DFT results

LaSSbY (R3m, rhombohedral), gap: HSE06, wavelength: 193, period: 100, width: 30, height: 150 | r2SCAN, with independent particles | refractive index n of the film at 193 nm: 2.02 | film extinction coefficient at 193 nm: 1.83